Simulation summary

formula; space group; case; functional; result
monoclinic Sb2Te5; C2/m; -; r2SCAN+rVV10 and r2SCAN; "conduction-band Fröhlich electron–phonon coupling constant 0.523; polaronic binding energy of a conduction electron 7.3 meV; polaron mass for electrons 0.18 m_e; Frohlich coupling strength for holes 0.697; h⁺ polaron binding energy 9.9 meV; m_pol (holes) 0.30 m_e"
orthorhombic Zr3Fe2Si3; Cmcm; (021) face, ZrFe termination above Si; r2SCAN; electron work function 3.72 eV
tetragonal Ga2SiSe; I-42d; -; r2SCAN; "selenium electric field gradient (V_zz) 0.29 ×10²¹ V/m²; EFG asymmetry parameter η at the Se site 0.00"
monoclinic Sc6GeTe5; C2/m; -; r2SCAN; "wavelength of the reflectance dip 700 nm; reflectance at the local minimum of the reflection spectrum 25 %"